Simulation summary

Task: estimate the MACE-MPA-0 (machine-learned potential) result for monoclinic HgI<sub>4</sub>SnTl<sub>2</sub> [C2/m, No. 12].
Answer: formation energy per atom -0.65 eV atom⁻¹

Q: What does r2SCAN+rVV10 give for monoclinic Te<sub>4</sub>VZr<sub>2</sub> [C2/m, No. 12]?
A: The ħω_p is 1.95 eV, the v<sub>F</sub>,rms is 3.33 ×10⁵ m/s, the ρ<sub>0</sub> × λ is 45.0 ×10⁻¹⁶ Ω m², the lowest plasma frequency ω<sub>p</sub> is 1.38 eV, the largest intraband plasma frequency is 2.19 eV and the figure of merit ρλ along the optimal transport axis is 35.6 ×10⁻¹⁶ Ω m².

Task: estimate the r2SCAN result for orthorhombic AgAuBa<sub>4</sub>O<sub>6</sub> [Cmcm, No. 63] (at 600 K).
Answer: upper cut-off frequency enclosing 50% of the integrated spectral thermal conductivity κ(ω) 43 cm⁻¹ and upper cut-off frequency enclosing 90% of the integrated spectral thermal conductivity κ(ω) 142 cm⁻¹

Task: estimate the r2SCAN + spin-orbit coupling result for SmPdAs [P63mc] (remark: The undoped crystal's own electrons and holes change the coefficient by 10 μV/K or more up to 10²⁰ per cm³ at 300 K, up to 10²⁰ at 600 K and up to 10²¹ at 900 K, and the second set's often at heavier doping and lower temperature too. Those values, of which some even have their sign reversed, hang on the overlap, and on giving electrons and holes the same relaxation time. r2SCAN can close a real gap. In the DFT code and without spin-orbit coupling, HSE06 gives these bands no gap).
Answer: ratio of a-axis electrical conductivity to relaxation time at 300 K without doping 62 ×10¹⁸ per Ω m s, ratio of a-axis electrical conductivity to relaxation time at 600 K without doping 70 ×10¹⁸ per Ω m s, ratio of a-axis electrical conductivity to relaxation time at 900 K without doping 83 ×10¹⁸ per Ω m s, intrinsic σ/τ along c at 300 K 23 ×10¹⁸ per Ω m s, intrinsic σ/τ along c at 600 K 28 ×10¹⁸ per Ω m s and intrinsic σ/τ along c at 900 K 34 ×10¹⁸ per Ω m s

Q: What does r2SCAN + spin-orbit coupling give for orthorhombic As<sub>4</sub>Cd<sub>2</sub>Ge [Pnma, No. 62] (remark: The undoped crystal's own electrons and holes change the coefficient by 10 μV/K or more up to 10¹⁸ per cm³ at 600 K and up to 10¹⁹ at 900 K, and the second set's often at heavier doping and lower temperature too. Those values, of which some even have their sign reversed, hang on the gap, and on giving electrons and holes the same relaxation time. r2SCAN usually makes a gap too narrow. HSE06 gives these bands a gap of 0.66 eV)?
A: The Seebeck coefficient α at 300 K without doping is -392 uV/K, the Seebeck coefficient α at 600 K without doping is -226 uV/K and the Seebeck coefficient α at 900 K without doping is -152 uV/K.

Q: What does r2SCAN give for crystalline Ta on amorphous HfSiO4 with 2 O/nm² between them (remark: a learned potential made the glass; this method failed its lab check)?
A: The effective work function (EWF) is 4.149 eV.

Task: estimate the r2SCAN result for rhombohedral Al<sub>3</sub>As<sub>4</sub>In<sub>2</sub>Sb [R3m, No. 160].
Answer: minimum optical phonon frequency ω<sub>min</sub> at the Γ point (imaginary modes negative) 35.20 cm⁻¹, average κ<sub>L</sub> at 300 K 18.19 W/(m·K), κ<sub>L</sub> (⊥ c, 300 K) 21.51 W/(m·K) and mean κ<sub>lat</sub> of the monoisotopic crystal at T = 300 K 18.25 W/(m·K)

Q: What does r2SCAN+rVV10 with HSE06 band edges give for the Cu<sub>3</sub>Au(110) (Pm-3m)/YNiSb(110) (F-43m) interface (remark: this method failed a lab check: a barrier's change between two metals on one substrate)?
A: The barrier height Φ<sub>Bn</sub> is 0.27 eV and the barrier height Φ<sub>Bp</sub> is 0.13 eV.

Q: What does LDA give for β-CoGa (+3% biaxial strain in the (111) plane, other dimensions held)?
A: The minimum optical phonon frequency ω<sub>min</sub> at the Γ point (imaginary modes negative) is 205.2 cm⁻¹.

Q: What does r2SCAN with HSE06 band edges give for Ni<sub>Si</sub> in diamond cubic Si [Fd-3m, No. 227] (in the growth that favours it most) (remark: further charges may be stable)?
A: The defect formation energy with E<sub>F</sub> halfway between the VBM and CBM is 2.65 eV.

Q: What does HSE06 + spin-orbit coupling give for tetragonal AsNiRh [P4/nmm, No. 129]?
A: The intrinsic S<sub>aa</sub>(300 K) is -6 uV/K, the intrinsic S<sub>aa</sub>(600 K) is -12 uV/K, the intrinsic S<sub>aa</sub>(900 K) is -17 uV/K, the S<sub>c</sub> (undoped, 300 K) is -4 uV/K, the S<sub>c</sub> (undoped, 600 K) is -7 uV/K and the S<sub>c</sub> (undoped, 900 K) is -11 uV/K.

Q: What does HSE06+BSE give for trigonal AgBaFeNaO<sub>8</sub>V<sub>2</sub> [P3m1, No. 156] (+1% biaxial strain in the (0001) plane) (remark: doubtful: a missing or small moment may come from starting with too little spin, or none)?
A: The energy of the lowest optically active exciton is 2.581 eV.

Task: estimate the r2SCAN result for tetragonal Cu<sub>2</sub>S<sub>4</sub>TiZn [I-42m, No. 121].
Answer: bulk modulus B 84 GPa

Q: What does r2SCAN with HSE06 band edges give for Cr<sub>Li</sub> in half-Heusler AlGeLi (in the growth that favours it most) (remark: further charges may be stable)?
A: The defect formation energy of the +1 charge state for E<sub>F</sub> at the valence band edge is 1.47 eV and the defect formation energy of the 0 charge state for E<sub>F</sub> at the valence band edge is 0.94 eV.

Task: estimate the r2SCAN result for rhombohedral HfNb<sub>3</sub>O<sub>24</sub>P<sub>6</sub> [R3, No. 146].
Answer: effective density of states at the valence band edge at 300 K 5.2e+20 cm⁻³

Task: estimate the HSE06+D3 result for a two-dimensional structure of rhombohedral PtS<sub>6</sub>Sn<sub>2</sub> [R-3, No. 148] (1 layer).
Answer: cleavage energy E<sub>cl</sub> 0.23 J/m^2

Q: What does r2SCAN with HSE06 band edges give for Na vacancy in NaAu(IO3)4 [P1]?
A: The ZPL position for electron capture by a center of charge 0 is 2.52 eV, the structural relaxation energy after a defect of charge 0 captures an electron is 1.15 eV, the ⟨ħω⟩ (e⁻ capture, initial q = 0) is 41 meV, the S (Huang–Rhys, lower bound) for e⁻ capture at q = 0 is 27.9, the classical electron capture barrier ΔE<sub>b</sub> (initial charge 0) is 0.41 eV and the emission maximum assuming radiative electron capture by a center of charge 0 is 1.37 eV.

Q: What does r2SCAN give for the 193Ir Mössbauer effect in cubic CuGaIrZn [F-43m, No. 216]?
A: The Ir Mössbauer isomer shift with respect to iridium metal is 0.07 mm/s and the quadrupole splitting (QS) at the Ir site is 0.00 mm/s.

Q: What does optPBE-vdW give for rhombohedral Al<sub>2</sub>Mg<sub>3</sub>O<sub>6</sub> [R3m, No. 160]?
A: The hole conductivity effective mass (directional harmonic mean) is 3.004 m0.

Q: What does r2SCAN give for CaNiAs [P63/mmc]?
A: The volume per atom is 19.3 A^3/atom.

Task: estimate the r2SCAN, an upper bound result for monoclinic Al<sub>4</sub>Li<sub>2</sub>N<sub>8</sub>NbV [P2<sub>1</sub>, No. 4].
Answer: potential well depth ΔE of the polar state 54.7 meV atom⁻¹

Q: What does r2SCAN give for rhombohedral Al<sub>2</sub>As<sub>2</sub>O<sub>7</sub>Sr [R32, No. 155]?
A: The density is 3.63 g/cc, the ΔE vs. competing phases is 1 meV atom⁻¹ and the cohesive energy per atom is 5.41 eV atom⁻¹.

Task: estimate the r2SCAN result for trigonal Al<sub>3</sub>Ga<sub>2</sub>Zn<sub>4</sub> [P3m1, No. 156].
Answer: Fermi-level DOS projected onto Zn 3d orbitals (per eV per Zn atom) 0.012, Fermi-level DOS projected onto Ga 4s orbitals (per eV per Ga atom) 0.10, Fermi-level DOS projected onto Ga 4p orbitals (per eV per Ga atom) 0.30 and Fermi-level DOS projected onto Al 3p orbitals (per eV per Al atom) 0.28

Q: What does r2SCAN give for monoclinic Al<sub>2</sub>Si<sub>7</sub>Sr<sub>5</sub> [C2/m, No. 12]?
A: The shear modulus G is 33.7 GPa, the E-modulus is 82.2 GPa, the ν is 0.22, the density is 3.27 g/cc, the inverse volume compressibility is 49.2 GPa and the elastic anisotropy (universal index) is 0.06.

Task: estimate the r2SCAN result for SrAg6P2 [P4/mmm].
Answer: mean imaginary dielectric constant ε₂ due to interband transitions at wavelengths of 800 to 2500 nm 31

Q: What does r2SCAN give for orthorhombic BIr<sub>2</sub>Mg<sub>2</sub> [Cmmm, No. 65]?
A: The magnitude of e²qQ/h at the B site is 2.09 MHz and the frequency of the uppermost B NQR line is 1.06 MHz.

Q: What does HSE06 with spin-orbit coupling where it matters, over all directions give for tetragonal As<sub>2</sub>CuGa<sub>3</sub>Se<sub>2</sub> [P-4m2, No. 115]?
A: The average electron effective mass is 0.09 m0.

Q: What does LAK give for trigonal Al<sub>3</sub>Cu<sub>2</sub> [P-3m1, No. 164]?
A: The electronic DOS in a window of about ±0.4 eV centered on the Fermi energy is 0.223 states/eV per atom.

Task: estimate the PET-OMat-S (machine-learned potential) result for monoclinic Cd<sub>3</sub>Cl<sub>3</sub>P [Pm, No. 6].
Answer: G<sub>Hill</sub> 7.16 GPa, Hill-averaged Young's modulus 18.97 GPa, Voigt-Reuss-Hill Poisson ratio ν<sub>VRH</sub> 0.325, polycrystalline P-wave velocity 2.817 km/s, speed of sound (shear waves, polycrystal) 1.434 km/s and elastic Debye temperature θ<sub>D</sub> 150.2 K

Q: What does r2SCAN+rVV10 give for trigonal MoS<sub>4</sub>Se<sub>2</sub>Te<sub>2</sub>W<sub>3</sub> [P3m1, No. 156]?
A: The shear modulus G is 37.6 GPa, the E-modulus is 91.7 GPa, the ν is 0.22, the density is 8.06 g/cc, the inverse volume compressibility is 41.0 GPa and the elastic anisotropy (universal index) is 4.1.

Q: What does r2SCAN give for tetragonal AgZn<sub>3</sub>Zr<sub>4</sub> [P4/mmm, No. 123]?
A: The ħω_p (intraband, unscreened) is 3.09 eV, the minimum principal-axis bare plasma energy ħω_p,min is 2.97 eV, the lowest volume plasmon energy E<sub>p</sub> is 14.16 eV, the α<sub>s</sub> (opaque sample) is 45 %, the T<sub>vis</sub> of a 10 nm film is 23 % and the hyperbolic window width is 0.00 eV.

Q: What does r2SCAN with HSE06 band edges give for H<sub>i</sub> in ilmenite-type CaO<sub>3</sub>Sn (in the growth that favours it most) (remark: further charges may be stable)?
A: The defect formation energy with E<sub>F</sub> halfway between the VBM and CBM is 0.23 eV.